Computed values

Calculations on Ni on Ga's site in Ga2SiSe (I-42d) with r2SCAN with HSE06 band edges (remark: further charges may be stable) yield a number of unpaired electrons (q = 0) of 1 and a number of unpaired electrons (q = -2) of 1.
Calculations on C24H42As2Br2Pd (P-1) with r2SCAN+rVV10 yield a theoretical minimum direct band gap of 2.36 eV.
With r²SCAN, we obtain for Cr3MnPd12 (P4/mmm) a heat of formation of -0.2 eV per atom.
Calculations on PbS(110) on a ScTaO4(110) substrate with r2SCAN+rVV10 yield an interfacial work of separation of 0.55 J/m², a shortest interatomic distance across the interface of 2.38 angstrom and an interface dipole barrier of -0.11 eV.
Calculations on YBO2Te (Cmc21) with r²SCAN yield a barrier height for polarisation switching, upper bound of 281 meV/atom, a polar well depth ΔE per atom (upper bound) of 281 meV/atom, an upper limit of the intrinsic coercive field of 119 MV/cm and an E_nonpolar − E_polar of 281 meV/atom.
With r²SCAN, we obtain for Mg5TiO4(BO3)2 (Pmc21) an effective mass of holes in the a direction of 0.79 m0 and a hole mass parallel to the c-axis of 42 m0.
Calculations on a (112)-oriented LiSr2AlBi2H2 surface (P-4m2) with r²SCAN yield a surface ionization potential of 3.8 eV.
With PBEsol, we obtain for a (201)-oriented Mo6IrSi surface (Pm-3) a work function Φ of 4.6 eV.
With r2SCAN+U, we obtain for RbCdUBr6 (P-31c) a saturation magnetic polarisation Js of 0.098 T.
Calculations on electrons in erbium oxyselenide (Er2O2Se) (P-3m1) with r2SCAN+SOC yield a peak relaxation-time-normalized power factor at 300 K of 7.6 ×10¹⁰ W/(m K² s), a peak relaxation-time-normalized power factor at 600 K of 24 ×10¹⁰ W/(m K² s) and a peak relaxation-time-normalized power factor at 900 K of 42 ×10¹⁰ W/(m K² s).
With HSE06, we obtain for Sr2Cu2CdO2Se2 (I4/mmm) a bulk elastic modulus of 71 GPa.
With r2SCAN+rVV10 with HSE06 band edges, we obtain for the TaTe2(20-1)/Cu2WS4(001) contact (remark: this method failed a lab check: a barrier's change between two metals on one substrate) a φBn of 1.00 eV and a φBp of 1.30 eV.
With r2SCAN with HSE06 band edges, we obtain for ZnSnAsP (I212121) a p-type doping limit above the VBM of -0.11 eV and an n-type doping limit (E_CBM − EF) of -0.06 eV.
With r²SCAN, we obtain for V2CAs MAX phase a bare conduction-electron plasma energy Ep of 4.08 eV, a lowest principal unscreened plasma frequency of 3.71 eV, a −Re(ε)/Im(ε) at a wavelength of 633 nm of 0.11, an αs (opaque sample) of 43 %, a visible transmittance T_vis at a film thickness of 10 nm of 28 % and a mean interband ε″ (800–2500 nm) of 44.
With LAK, we obtain for ordered Ta0.5Nb0.5As2 (P2/m) (1 + 1 superlattice) an atomic volume of 19 Å3/atom.
Calculations on BaBeTe2 (C2/c) with r²SCAN yield a net spin moment of 0.0 μ_B/atom.
Calculations on ordered Ta0.625Nb0.375 (P4/mmm) with PET-OMAD-S (machine-learned potential) yield a Voigt–Reuss–Hill shear modulus of 21.20 GPa, a Young's modulus E in the Hill approximation of 60.98 GPa, an elastic stiffness constant C11 of 192.6 GPa, an elastic stiffness constant C12 of 148.9 GPa, an elastic stiffness constant C13 of 149.0 GPa and an elastic stiffness constant C33 of 194.4 GPa.
Calculations on Sr2SnSe3F2 (Pnma) with r²SCAN yield a phonon cutoff frequency of 341 cm⁻¹, a phonon band centre of 152 cm⁻¹, a ΘD from the first moment of the phonon DOS of 292 K, a widest gap in the phonon density of states of 10 cm⁻¹, a ZPE of 28.3 meV/atom and a cv at 298 K of 0.332 J/g·K.
Calculations on Y3AsTe2 (Immm) with r2SCAN+rVV10 yield a volume-normalised absorption cross-section of a small spherical particle in water over 400–700 nm of 12 μm²/μm³ and a volume-normalised absorption cross-section of a small spherical particle in water over 700–1350 nm of 20 μm²/μm³.
Calculations on ZnCo4O8 (C2/m) with r2SCAN+U yield an average net Bader charge per Zn atom of 1.43 e, an average net Bader charge per Co atom of 1.59 e and an average net Bader charge per O atom of -0.97 e.
Calculations on VTaSi (P4/nmm) (on the lattice of HfTaSi) with LDA yield a density of electronic states g(E) within roughly 0.2 eV on either side of the Fermi level of 1.011 states/eV per atom.
Calculations on CaBi2SnO6 (R3) with r²SCAN yield an ordinary refractive index of 2.264 and a nc of 2.204.
Calculations on ZrCo2SiB (I4mm) with r²SCAN yield an ε2 at 3 eV excluding the intraband (Drude) term of 12 and an ε2 at 5 eV excluding the intraband (Drude) term of 9.4.
With r²SCAN, we obtain for Fe7Pt (Im-3m) a heat of formation of -0.1 eV per atom.